Calculated properties

According to r²SCAN, Ca2CuZn in Amm2, #38 has a calculated bandgap of 0.00 eV.
According to LDA, Ni12In3Sn in P4/mmm (remark: doubtful: it includes the strain energy of another functional's geometry) has a heat of formation of -0.03 eV per atom.
At the r²SCAN level, Sr3Ni in Pnma shows an average volume of strontium atoms by Bader partitioning of 32.8 Å3 and an average volume of nickel atoms by Bader partitioning of 54.3 Å3.
At the HSE06 level, NaUS4 in R-3m shows a density of states within about 0.2 eV of the Fermi energy of 0.601 states/eV per atom.
At the r²SCAN level, a neutral Gd vacancy in KGdPdO3 in C2/m (36-atom cell) shows a calculated energy gap between occupied and unoccupied states of 0.000 eV.
At the PET-OMat-S (machine-learned potential) level, VPtGe in P21/m (+1.5% biaxial strain in the (100) plane) shows a mean atomic volume of 15.0 Å3/atom.
At the r²SCAN level, ordered Zn2Ga2.5Al0.5 in P-1, #2 shows a shear modulus of 19.9 GPa, a Young's modulus E of 54.2 GPa, a Poisson's ratio of 0.36, a volumetric mass density of 6.14 g/cm³, a bulk modulus under hydrostatic loading of 61.4 GPa and a universal elastic anisotropy index of 3.3.
According to r²SCAN, Al7Ba2Zn in P-4m2, #115 has a PDOS(E_F) of barium 5d orbitals per eV per atom of Ba of 0.25, a PDOS(E_F) of zinc 3d orbitals per eV per atom of Zn of 0.009 and a PDOS(E_F) of aluminum 3p orbitals per eV per atom of Al of 0.21.
According to HSE06, Rh-site Pd (Pd_{Rh}) (next to 4 Mg and 4 Y) in MgRh3Y2 in P-3m1, #164 (1 out of 18) has a density of states within about 0.4 eV of the Fermi energy of 0.251 states/eV per atom.
According to r²SCAN, MoNiZr2 in P4/mmm, #123 has a Fermi-level density of states of 0.82 per eV per atom.
At the HSE06 level, Cu3Ga3P8S4Si5 in P1, #1 shows a heat of formation of -0.46 eV per atom.
At the r²SCAN level, PdZn11 in P63/mmc shows a magnetic moment of 0.00 μ_B/atom.